First-principles data

MACE-MPA-0 (machine-learned potential) predicts that TiVO4 in Pnc2 has a unit-cell volume of 125.6 Å³ and a number of atoms in the cell of 12.
r²SCAN predicts that monoclinic Ba$_{4}$AsBrCl$_{4}$ in Cm has a volume of the conventional unit cell of 746.4 Å³ and a number of formula units Z of 2.
r²SCAN predicts that Hf5ZrVSb2 in Amm2 has a conventional cell volume (Z = 2) of 382.0 Å³.
r²SCAN predicts that Cd2Re2O7 in Fd-3m has a unit-cell volume of 1071 Å³ and a number of formula units Z of 8.
PBEsol+D3 predicts that orthorhombic Zn$_{3}$HgCsAs$_{3}$ in Pmm2 has a volume of the unit cell (8 atoms) of 185.3 Å³.
r²SCAN+SOC predicts that tetragonal RhIrW$_{2}$ in P4/mmm has a unit cell volume (4 atoms) of 59.07 Å³.
r²SCAN gives Rb2AsOF5 in I4mm a cell volume V (Z = 2) of 311.5 Å³.
r²SCAN predicts that orthorhombic Bi$_{3}$Ag in Cmmm has a volume of the unit cell of 228.8 Å³ and a number of formula units Z of 2.
r²SCAN+U+rVV10 predicts that Ti3Ge7WTcF32 in Cm has a unit-cell volume of 1276 Å³ and a number of formula units Z of 2.
r²SCAN+rVV10 gives orthorhombic ZrGaBa$_{2}$Te$_{5}$ in Cmc2$_{1}$ a unit cell volume (Z = 4) of 1230 Å³ and a volume per atom of 34.18 Å³.
r²SCAN predicts that tetragonal Al$_{5}$AuRu$_{4}$ in P4/mmm has a cell volume V of 137.4 Å³, a number of formula units Z of 1 and a volume per atom of 13.74 Å³.
r²SCAN+D3(BJ) predicts that trigonal InSbSSe$_{2}$ in P3m1 has a unit cell volume of 126.6 Å³ and a number of atoms in the cell of 5.
rev-vdW-DF2 gives hexagonal calcium telluride in P6$_{3}$/mmc a volume of the unit cell of 128.4 Å³, a number of formula units Z of 2 and a volume per atom of 32.10 Å³.
MACE-MPA-0 (machine-learned potential) gives monoclinic TiNb$_{2}$HfC$_{4}$ in C2/m a volume of the unit cell (16 atoms) of 182.5 Å³.
r²SCANh predicts that perovskite lanthanum lutetium oxide has a unit cell volume (Z = 4) of 292.0 Å³.
GGA-PBE predicts that cubic GeTe in Fm-3m has a unit cell volume (Z = 4) of 219.2 Å³.
SevenNet-l3i5 (machine-learned potential) gives tetragonal Ti$_{4}$LaSr$_{2}$LiO$_{12}$ in I4/mmm a unit cell volume of 481.8 Å³ and a number of atoms in the cell of 40.
r²SCAN+D3(BJ) gives Li2TlSb in Fm-3m a unit cell volume of 338.1 Å³ and a number of formula units Z of 4.
GGA-PBEsol predicts that orthorhombic GaAg$_{2}$SrGe in Imm2 has a cell volume V (10 atoms) of 211.7 Å³.
r²SCAN+SOC predicts that tetragonal AuAg$_{2}$Y$_{2}$Ca in I4mm has a unit cell volume of 570.7 Å³, a number of atoms in the cell of 24 and a volume per atom of 23.78 Å³.
LDA gives monoclinic Cu$_{2}$TlCsBr$_{2}$Cl$_{2}$ in C2 a volume of the conventional unit cell of 455.7 Å³ and a number of atoms in the cell of 16.
PET-OMAD-S+D3(BJ) (machine-learned potential) predicts that trigonal AlScN$_{2}$ in P3m1 has a volume of the unit cell of 47.98 Å³, a number of formula units Z of 1 and a volume per atom of 12.00 Å³.
GGA-PBE predicts that Ni2CoGa in I4/mmm has a cell volume (Z = 2) of 92.40 Å³.
HSE predicts that monoclinic Cd$_{2}$MgS$_{2}$Se in Cm has a cell volume of 308.4 Å³ and a number of formula units Z of 2.
r²SCAN predicts that tetragonal RhThP in I4$_{1}$md has a cell volume of 238.4 Å³ and a number of atoms in the cell of 12.
GGA-PBE gives the silver lead titanium oxide Ag₂PbTiO₄ in I4̄m2, no. 119 a cell volume V (Z = 2) of 229.7 Å³.
r²SCAN gives the scandium indium fluoride ScInF₄ in C2/c, no. 15 a unit-cell volume of 387.4 Å³ and a number of atoms in the cell of 24.
GGA-PBEsol gives tetragonal ordered Ge$_{0.5}$Sn$_{0.5}$S$_{2}$ in I$\bar{4}$ a unit cell volume (12 atoms) of 305.5 Å³ and a volume per atom of 25.45 Å³.
r²SCAN gives cubic beryllium carbonate in P2$_{1}$3 a volume of the unit cell of 310.6 Å³ and a number of formula units Z of 4.
r²SCAN+rVV10 gives tetragonal ReMnTl$_{2}$Cl$_{6}$ in I4/m a volume of the unit cell of 465.4 Å³ and a number of atoms in the cell of 20.
EAM (force field) gives NiAl2 in P-3m1 (remark: doubtful: it relaxed to a cell whose proportions differ from the given one's by over 8%) a cell volume of 44.54 Å³ and a number of atoms in the cell of 3.
GGA-PBEsol predicts that monoclinic Au$_{2}$V in C2/m has a unit cell volume (Z = 4) of 188.0 Å³ and a volume per atom of 15.67 Å³.